Crystal, Space group, Theory, Result
Mg4Sn3GeSb8, P1, DFT-PBEsol, cell volume (16 atoms) 536.6 Å³; volume per atom 33.54 Å³
Sr2Pd3Ag, P63/mmc, DFT (r2SCAN), cell volume V (12 atoms) 252.7 Å³
SrCu2P4, Fddd, DFT (r2SCAN), unit cell volume (56 atoms) 1013 Å³
BaZnAl3, I4mm, PET-OMat-S (machine-learned potential), unit cell volume (Z = 2) 230.6 Å³
cubic silicon hexaboride, -, optB88-vdW, unit cell volume (7 atoms) 70.91 Å³
KYIn2I5Cl, P1, DFT-PBEsol, cell volume (10 atoms) 422.1 Å³
TiAl3-type VPt3, -, PET-OMat-S (machine-learned potential), unit cell volume (Z = 2) 119.5 Å³
Ga3AlO3, P21/c, DFT (r2SCAN), volume of the conventional unit cell 757.7 Å³; number of atoms in the cell 56
AgCo4Sn, F-43m, MACE-MPA-0 (machine-learned potential), volume of the unit cell 325.7 Å³; number of formula units Z 4
GeTe, P63mc, DFT (LDA), cell volume V 128.6 Å³; number of formula units Z 2
LiTi16Ta5C14O9, P1, DFT (r2SCAN), volume of the unit cell 464.0 Å³; number of atoms in the cell 45
L10 VIr, -, AM05, unit cell volume 26.81 Å³; number of atoms in the cell 2; volume per atom 13.41 Å³
TaBe3, R-3m, DFT (r2SCAN), unit cell volume (hexagonal axes) 373.7 Å³; number of formula units Z 9; volume per atom 10.38 Å³
cesium nickel chloride (CsNiCl3), P63/mmc, DFT-PBEsol, volume of the conventional unit cell 253.9 Å³; number of formula units Z 2
B2Al4N5P, P3m1, DFT-PBEsol, unit cell volume 122.5 Å³; number of formula units Z 1
Mg2AlSi2N5, P21, DFT (r2SCAN), unit cell volume (Z = 2) 211.6 Å³